Simulation summary

AMSET without the carriers' screening of phonons (r²SCAN's bands fitted to HSE06's, with spin-orbit coupling) predicts that NbTaRaSe4 in Pbcm has a relative contribution of polar optical phonons to hole scattering in the pure crystal at 600 K of 96 %, an AMSET p-type PF_best/PF_worst at 600 K and the optimal doping for the best axis of 2.2, a doping-optimised p-type AMSET power factor along the most favourable axis at 600 K of 19.3 μW/(cm K²), a hole conductivity σp from AMSET (10¹⁹ holes/cm³, 600 K) of 48 S/cm and a μh (p = 10¹⁹ cm⁻³, 600 K, AMSET) of 30 cm2/V·s. AMSET without the carriers' screening of phonons (r²SCAN's bands fitted to HSE06's, with spin-orbit coupling) gives SnAlAuTe4 in C2 a relative contribution of polar optical phonons to hole scattering in the pure crystal at 600 K of 73 %, an AMSET p-type PF_best/PF_worst at 600 K and the optimal doping for the best axis of 2.7, a doping-optimised p-type AMSET power factor along the most favourable axis at 600 K of 17.0 μW/(cm K²), a hole conductivity σp from AMSET (10¹⁹ holes/cm³, 600 K) of 20 S/cm and a μh (p = 10¹⁹ cm⁻³, 600 K, AMSET) of 12 cm2/V·s.